Cu2MgSe2 in R-3m, No. 166 | r2SCAN + SOC (remark: The undoped crystal's own electrons and holes change the coefficient by 10 μV/K or more up to 10¹⁸ per cm³ at 600 K and up to 10¹⁹ at 900 K, and the second set's often at heavier doping and lower temperature too. Those values, of which some even have their sign reversed, hang on the gap, and on giving electrons and holes the same relaxation time. r2SCAN usually makes a gap too narrow. HSE06 gives these bands a gap of 1.27 eV) | thermoelectric power of the undoped crystal parallel to the a axis at 600 K -459 uV/K | thermoelectric power of the undoped crystal parallel to the a axis at 900 K -292 uV/K | thermoelectric power of the undoped crystal parallel to the c axis at 600 K -382 uV/K | thermoelectric power of the undoped crystal parallel to the c axis at 900 K -236 uV/K
Ba2Pb in Pnma, No. 62 | r2SCAN + SOC (remark: The undoped crystal's own electrons and holes change the coefficient by 10 μV/K or more up to 10¹⁸ per cm³ at 300 K, up to 10¹⁹ at 600 K and up to 10²⁰ at 900 K, and the second set's often at heavier doping and lower temperature too. Those values, of which some even have their sign reversed, hang on the gap, and on giving electrons and holes the same relaxation time. r2SCAN usually makes a gap too narrow) | Seebeck coefficient S of the undoped material at 300 K -43 uV/K | Seebeck coefficient S of the undoped material at 600 K -64 uV/K | Seebeck coefficient S of the undoped material at 900 K -93 uV/K
AgIn3As2S2 in P-4m2 | r2SCAN + SOC (remark: The undoped crystal's own electrons and holes change the coefficient by 10 μV/K or more up to 10¹⁸ per cm³ at 300 K, up to 10¹⁹ at 600 K and up to 10²⁰ at 900 K, and the second set's often at heavier doping and lower temperature too. Those values, of which some even have their sign reversed, hang on the gap, and on giving electrons and holes the same relaxation time. r2SCAN usually makes a gap too narrow) | thermoelectric power of the undoped crystal parallel to the a axis at 300 K -269 uV/K | thermoelectric power of the undoped crystal parallel to the a axis at 600 K -136 uV/K | thermoelectric power of the undoped crystal parallel to the a axis at 900 K -100 uV/K | thermoelectric power of the undoped crystal parallel to the c axis at 300 K -282 uV/K | thermoelectric power of the undoped crystal parallel to the c axis at 600 K -159 uV/K | thermoelectric power of the undoped crystal parallel to the c axis at 900 K -133 uV/K
HgCdTe2 in Pmn21 | HSE06 + SOC | Seebeck coefficient S of the undoped material at 300 K -620 uV/K | Seebeck coefficient S of the undoped material at 600 K -320 uV/K | Seebeck coefficient S of the undoped material at 900 K -215 uV/K
PtGe2Te2Se2 in C2/m, No. 12 | HSE06 + SOC | Seebeck coefficient S of the undoped material at 300 K -298 uV/K | Seebeck coefficient S of the undoped material at 600 K -105 uV/K | Seebeck coefficient S of the undoped material at 900 K -47 uV/K
CaIn2As2 in R-3m, No. 166 | HSE06 + SOC | Seebeck coefficient S of the undoped material at 300 K -229 uV/K | Seebeck coefficient S of the undoped material at 600 K -103 uV/K | Seebeck coefficient S of the undoped material at 900 K -52 uV/K
InSiP3 in Pnma, No. 62 | HSE06 + SOC | thermoelectric power of the undoped crystal parallel to the c axis at 300 K 476 uV/K | thermoelectric power of the undoped crystal parallel to the c axis at 600 K 272 uV/K | thermoelectric power of the undoped crystal parallel to the c axis at 900 K 205 uV/K
TmMgGa in P-62m, No. 189 | HSE06 | thermoelectric power of the undoped crystal parallel to the a axis at 300 K -7 uV/K | thermoelectric power of the undoped crystal parallel to the a axis at 600 K -16 uV/K | thermoelectric power of the undoped crystal parallel to the a axis at 900 K -26 uV/K | thermoelectric power of the undoped crystal parallel to the c axis at 300 K -23 uV/K | thermoelectric power of the undoped crystal parallel to the c axis at 600 K -39 uV/K | thermoelectric power of the undoped crystal parallel to the c axis at 900 K -45 uV/K
Ti3Ni4Sb4 in I-42m, No. 121 | r2SCAN + SOC (remark: The undoped crystal's own electrons and holes change the coefficient by 10 μV/K or more up to 10¹⁸ per cm³ at 600 K and up to 10²⁰ at 900 K, and the second set's often at heavier doping and lower temperature too. Those values, of which some even have their sign reversed, hang on the gap, and on giving electrons and holes the same relaxation time. HSE06 gives these bands a gap of 0.81 eV) | thermoelectric power of the undoped crystal parallel to the a axis at 600 K 193 uV/K | thermoelectric power of the undoped crystal parallel to the a axis at 900 K 25 uV/K | thermoelectric power of the undoped crystal parallel to the c axis at 600 K -425 uV/K | thermoelectric power of the undoped crystal parallel to the c axis at 900 K -247 uV/K
Cu2MgS2 in P-3m1, No. 164 | r2SCAN + SOC | thermoelectric power of the undoped crystal parallel to the a axis at 900 K -608 uV/K | thermoelectric power of the undoped crystal parallel to the c axis at 900 K -469 uV/K
Ca2GeSe3 in Immm, No. 71 | HSE06 + SOC | Seebeck coefficient S of the undoped material at 900 K -438 uV/K
Ag2GeTe3 in Cmc2_1, No. 36 | r2SCAN + SOC (remark: The undoped crystal's own electrons and holes change the coefficient by 10 μV/K or more up to 10¹⁸ per cm³ at 300 K, up to 10¹⁹ at 600 K and up to 10²⁰ at 900 K, and the second set's often at heavier doping and lower temperature too. Those values, of which some even have their sign reversed, hang on the gap, and on giving electrons and holes the same relaxation time. r2SCAN usually makes a gap too narrow. HSE06 gives these bands a gap of 0.44 eV) | thermoelectric power of the undoped crystal parallel to the c axis at 300 K -133 uV/K | thermoelectric power of the undoped crystal parallel to the c axis at 600 K -11 uV/K | thermoelectric power of the undoped crystal parallel to the c axis at 900 K 47 uV/K
ZnGa2Te4 in P-42m, No. 111 | r2SCAN + SOC (remark: The undoped crystal's own electrons and holes change the coefficient by 10 μV/K or more up to 10¹⁸ per cm³ at 900 K, and the second set's often at heavier doping and lower temperature too. Those values hang on the gap, and on giving electrons and holes the same relaxation time. r2SCAN usually makes a gap too narrow. HSE06 gives these bands a gap of 1.08 eV) | Seebeck coefficient S of the undoped material at 600 K -296 uV/K | Seebeck coefficient S of the undoped material at 900 K -214 uV/K
KSb2 in C2/m, No. 12 | r2SCAN + SOC (remark: The undoped crystal's own electrons and holes change the coefficient by 10 μV/K or more up to 10¹⁹ per cm³ at 600 K and up to 10²⁰ at 900 K, and the second set's often at heavier doping and lower temperature too. Those values, of which some even have their sign reversed, hang on the gap, and on giving electrons and holes the same relaxation time. r2SCAN usually makes a gap too narrow. HSE06 gives these bands a gap of 0.64 eV) | Seebeck coefficient S of the undoped material at 300 K -375 uV/K | Seebeck coefficient S of the undoped material at 600 K -193 uV/K | Seebeck coefficient S of the undoped material at 900 K -134 uV/K
AgAuS in P2_1/m, No. 11 | r2SCAN + SOC (remark: The undoped crystal's own electrons and holes change the coefficient by 10 μV/K or more up to 10¹⁸ per cm³ at 600 K and up to 10¹⁹ at 900 K, and the second set's often at heavier doping and lower temperature too. Those values, of which some even have their sign reversed, hang on the gap, and on giving electrons and holes the same relaxation time. r2SCAN usually makes a gap too narrow. HSE06 gives these bands a gap of 0.75 eV) | intrinsic Seebeck coefficient along the direction of highest electrical conductivity at 300 K -128 uV/K | intrinsic Seebeck coefficient along the direction of highest electrical conductivity at 600 K -117 uV/K | intrinsic Seebeck coefficient along the direction of highest electrical conductivity at 900 K -105 uV/K | intrinsic thermopower along the second most conductive direction at 300 K -541 uV/K | intrinsic thermopower along the second most conductive direction at 600 K -232 uV/K | intrinsic thermopower along the second most conductive direction at 900 K -149 uV/K
AgTaTeO6 in P-31c, No. 163 | r2SCAN + SOC (remark: The undoped crystal's own electrons and holes change the coefficient by 10 μV/K or more up to 10¹⁹ per cm³ at 900 K, and the second set's often at heavier doping and lower temperature too. Those values, of which some even have their sign reversed, hang on the gap, and on giving electrons and holes the same relaxation time. r2SCAN usually makes a gap too narrow. HSE06 gives these bands a gap of 2.26 eV) | Seebeck coefficient S of the undoped material at 600 K -659 uV/K | Seebeck coefficient S of the undoped material at 900 K -496 uV/K